First-principles data

| Formula | Space group | System | Functional | Remark | Result |
|---|---|---|---|---|---|
| Ag2InAlSSe3 | P1 | - | optB86b-vdW+U | - | direction-averaged hole mass m_h (harmonic mean) 0.310 mₑ |
| BaGeSn | P63/mmc, #194 | - | DFT (r2SCAN) | - | principal EFG component V_zz at the Sn site -11.5 ×10²¹ V/m²; η of the EFG at Sn 0.00; principal EFG component V_zz at the Ge site -4.27 ×10²¹ V/m²; η of the EFG at Ge 0.00; modulus of the germanium nuclear quadrupole coupling e²Qq/h 20.2 MHz; highest-frequency Ge NQR line 3.37 MHz |
| As3SiZr2 | P-4m2, #115 | - | DFT (r2SCAN) | - | particle elongation (Gibbs–Wulff construction) 1; flatness of the Wulff construction 1.38; Wulff area fraction of the main facet family 30 %; Wulff-averaged surface energy 1.078 J m⁻²; formation energy ΔE_f for a 5 nm crystallite -0.734 eV atom⁻¹; ECS sphericity 0.92 |
| Ge4Se3S | P-1 | - | r2SCAN+rVV10 with HSE06 band edges | - | p-type limit of E_F − E_V -0.30 eV; n-type doping limit below the CBM 0.57 eV |
| TiW/amorphous HfO2 | - | - | DFT (r2SCAN) | a learned potential made the glass | electrode work function (WF) after interface cleavage 3.527 eV; work per unit area to separate the interface without relaxation 3.862 J m⁻² |
| B2Co5SiZn2 | P4/mbm, #127 | - | DFT (r2SCAN) | - | shortest Co–B distance 1.99 Å; shortest Co–Si distance 2.33 Å; shortest Zn–B distance 2.43 Å |
| CGaMn2 | R3m, #160 | - | DFT (r2SCAN) | - | electronic DOS at the Fermi energy 0.41 per eV per atom |
| B2Ba3O12Ti3 | P-62m, #189 | electrons | r2SCAN + SOC | - | thermopower at 600 K for a doping level of 1e+18 cm⁻³ -644 uV/K; thermopower at 600 K for a doping level of 1e+19 cm⁻³ -446 uV/K; thermopower at 600 K for a doping level of 1e+20 cm⁻³ -253 uV/K; thermopower at 600 K for a doping level of 1e+21 cm⁻³ -74 uV/K |
| CsNdO2 | R-3m, #166 | - | SevenNet-l3i5 (machine-learned potential) | without LO-TO splitting | highest phonon wavenumber at q = 0 (without LO–TO splitting) 416 1/cm |
| La5N4F | Immm | (013) surface, ending in half a plane of La over N, La and N | DFT (r2SCAN) | - | vacuum work function 2.53 eV |
| CoPtNi | Imm2 | - | DFT (r2SCAN) | - | lowest zone-centre optic mode frequency (negative when imaginary) 143.2 1/cm |
| CoIrLa2 | Amm2, #38 | - | DFT (r2SCAN) | - | principal EFG component V_zz at the Co site 1.35 ×10²¹ V/m²; modulus of the cobalt nuclear quadrupole coupling e²Qq/h 13.7 MHz; highest-frequency Co NQR line 2.79 MHz |
| F6Hg3MnS2 | P-3m1, #164 | - | r2SCAN+U+rVV10 | - | effective density of states in the valence band at room temperature 2.2e+20 cm^-3; energy separation to the next valence band of the same spin 0.00 eV; depth of the opposite-spin valence-band top below the VBM 0.16 eV |
| CoGaV6 | Pm-3, #200 | - | DFT (r2SCAN) | - | principal EFG component V_zz at the V site 2.83 ×10²¹ V/m²; η of the EFG at V 0.97; modulus of the vanadium nuclear quadrupole coupling e²Qq/h 3.55 MHz; highest-frequency V NQR line 0.684 MHz; principal EFG component V_zz at the Co site 0.00 ×10²¹ V/m²; principal EFG component V_zz at the Ga site 0.00 ×10²¹ V/m² |
| Fe3Sb | Fm-3m, #225 | - | DFT (r2SCAN) | - | reflectance at 450 nm 53 %; reflectance at 550 nm 53 %; reflectance at 633 nm 60 %; reflectance at 650 nm 60 % |
| cubic F6Rb2Ti | - | holes | HSE06 + SOC | The holes are so heavy that they may hop rather than move in bands, which the calculation assumes | maximum PF/τ at room temperature 15 ×10¹⁰ W/(m K² s); maximum PF/τ at 600 K 12 ×10¹⁰ W/(m K² s); maximum PF/τ at 900 K 10 ×10¹⁰ W/(m K² s) |